DFT results

With HSE06 hybrid DFT, we obtain for YbNaP2S6 (space group P-1, triclinic) a unit-cell volume (20 atoms) of 452.2 Å³ and a volume per atom of 22.61 Å³. Calculations on Mn4K3F12 (space group Im-3m, cubic) with r²SCAN+U yield a conventional cell volume (Z = 2) of 555.9 Å³. Calculations on chromium silicon telluride (space group R-3, rhombohedral) with PET-OMat-S+D3(BJ) (machine-learned potential) yield a cell volume (hexagonal axes) of 777.7 Å³ and a number of formula units Z of 6. Calculations on HfTiN2 (space group R-3m, rhombohedral) with PET-OMAD-S (machine-learned potential) yield a cell volume (hexagonal axes) of 124.6 Å³ and a number of formula units Z of 3.